Calculated properties

| formula | space group | functional | largest longitudinal e [C/m²] | largest longitudinal d [pC/N] | largest shear d [pC/N] | size of hydrostatic d [pC/N] | largest longitudinal g [mV m/N] | largest thickness coupling k2 [%] |
|---|---|---|---|---|---|---|---|---|
| zinc selenide (ZnSe) | R3m | r²SCAN | 0.04 | 0.5 | 1.1 | 0.4 | 6.4 | 0.0 |
| niobium oxide diiodide (NbOI2) | C2 | r²SCAN+rVV10 and r²SCAN | 5.31 | 41.7 | 39.0 | 28.6 | 100 | 52.9 |
| Ag2MgSnTe4 | I-42m | r²SCAN+rVV10 and r²SCAN | 0.11 | 3.2 | 5.8 | 0.0 | 31.5 | 0.2 |